Computed values

aluminum nitride (AlN), +0.5% biaxial strain parallel to (0001)
functional: PET-MAD-S 1.6 (machine-learned potential)
energy relative to the unstrained cell: 0.711 meV/atom
mean in-plane stress, positive in tension: 2.169 GPa